Simulation summary

BeS3Si in No. 136
functional: r2SCAN
bulk modulus: 48 GPa

Co2IrTi3 in No. 164
functional: r2SCAN
remark: doubtful: it includes the strain energy of another functional's geometry
formation energy: -0.64 eV per atom

Hf3N4V in No. 187
functional: r2SCAN
volume: 10.9 Å³ per atom

CFe2GeY in No. 63
functional: r2SCAN
quadrupole coupling size (Ge): 22.3 MHz
highest NQR line (Ge): 3.49 MHz
field gradient Vzz (C): -2.37 ×10²¹ V/m²
field gradient's asymmetry (C): 0.23

rubidium calcium hydride (RbCaH3) in No. 221
functional: HSE06
electronic permittivity: 2.95
refractive index: 1.72
birefringence: 0.000
reflectance below the gap: 0.070
electronic polarisability: 8.64 Å³ per formula unit

La2Hf2O7(110) on top of Si3Ge(112) [diamond structure (110)]
functional: r2SCAN+rVV10 with HSE06 band edges
valence offset (film less substrate): -3.48 eV
conduction offset (film less substrate): 1.60 eV

FeMnNbSn in No. 216
functional: r2SCAN
absorption of a small sphere in water (400 to 700 nm): 12 μm²/μm³
absorption of a small sphere in water (700 to 1350 nm): 4.2 μm²/μm³

BaIn2Se2Te2 in No. 66, at 300 K
functional: r2SCAN+rVV10
frequency below which heat is carried (50%): 27 cm-1
frequency below which heat is carried (90%): 82 cm-1

Au2O10Se3 in No. 36, Cu at an interstitial site (Cu(i))
functional: r2SCAN+rVV10 with HSE06 band edges
remark: further charges may be stable
transition level above valence band (+2/+1): 0.96 eV
transition level below conduction band (+2/+1): 1.71 eV

Cu2O3 in Cmmm, Cd substituting for Cu (site 2 of 3), 1 in 12
functional: PBEsol+DMFT
largest lasting moment of a d shell in the paramagnet: 0.307 μB
largest instantaneous moment of a d shell: 0.999 μB

F8RaYb2 in No. 12
functional: r2SCAN
mean Bader charge (Ra): 1.79 e
mean Bader charge (Yb): 2.35 e
mean Bader charge (F): -0.81 e

ordered Y3PtTe1.5S0.5 in No. 12
functional: HSE06
computed band gap: 0.00 eV

FeRhV6 in No. 65
functional: r2SCAN
wavelength (dip in reflectance): 460 nm
reflectance (dip in reflectance): 55 %

Ag2CdSSe3Si in No. 8
functional: r2SCAN+rVV10
vibrational free energy (50 K): 29 meV/atom
vibrational free energy (100 K): 21 meV/atom
vibrational free energy (200 K): -5 meV/atom
vibrational free energy (298 K): -41 meV/atom
vibrational free energy (600 K): -197 meV/atom
vibrational free energy (1000 K): -461 meV/atom

P4/nmm PrOBr(001) on Fm-3m MgO(100)
functional: r2SCAN+rVV10
work of separation: 0.291 J/m²
shortest distance across: 3.07 Å
interface dipole: -0.236 eV

glassy B20C27H35N18 (ρ = 2.820 g/cm³)
functional: r2SCAN+rVV10
remark: a learned potential made the glass; the glass is under strong stress
mean Born charge (B): 1.75 e
mean Born charge (C): -0.23 e
mean Born charge (H): 0.15 e
mean Born charge (N): -1.85 e

SnGeO3 in Cmcm
functional: PBEsol+D3(BJ)
remark: doubtful
hole mass (harmonic mean over directions): 0.487 m_e

In2MnS4Sn in No. 121
functional: N12
largest spin moment on one atom: 4.040 μB

O6Rb4SSe in No. 156
functional: TASK
electron effective mass: 2.74 electron masses

potassium tetrafluoropalladate(II) (K2PdF4) in No. 12
functional: the Bethe-Salpeter equation for an X-ray absorption spectrum (on r2SCAN's bands)
cross-section at the first peak of the F K edge by the Bethe-Salpeter equation: 1.30 Mb

tungsten(V) fluoride (WF5) in No. 15
functional: r2SCAN+U+rVV10
field gradient Vzz (W): 44.5 ×10²¹ V/m²
field gradient's asymmetry (W): 0.94

AgCu2SbTe4 in No. 121
functional: PET-MAD-S 1.6 (machine-learned potential)
lowest optical phonon at the zone centre (negative if imaginary): 28.38 cm⁻¹
mean lattice thermal conductivity at 300 K: 1.509 W/(m K)
lattice thermal conductivity across the c axis at 300 K: 1.755 W/(m K)
lattice thermal conductivity along the c axis at 300 K: 1.018 W/(m K)
mean lattice thermal conductivity at 300 K with a single isotope of each element: 1.515 W/(m K)

GeSeTe3Zr in No. 36
functional: r2SCAN + SOC
remark: The undoped crystal's own electrons and holes change the coefficient by 10 μV/K or more up to 10¹⁸ per cm³ at 600 K and up to 10¹⁹ at 900 K, and the second set's often at heavier doping and lower temperature too. Those values hang on the gap, and on giving electrons and holes the same relaxation time. r2SCAN usually makes a gap too narrow. HSE06 gives these bands a gap of 0.84 eV
undoped conductivity over relaxation time (a, 300 K): 3.4e-05 ×10¹⁸ per Ω m s
undoped conductivity over relaxation time (a, 600 K): 0.025 ×10¹⁸ per Ω m s
undoped conductivity over relaxation time (a, 900 K): 0.30 ×10¹⁸ per Ω m s
undoped conductivity over relaxation time (b, 300 K): 2.2e-05 ×10¹⁸ per Ω m s
undoped conductivity over relaxation time (b, 600 K): 0.013 ×10¹⁸ per Ω m s
undoped conductivity over relaxation time (b, 900 K): 0.13 ×10¹⁸ per Ω m s

LaZnSi in P-6m2
functional: linear response in r2SCAN
electron-phonon coupling λ in r2SCAN: 0.61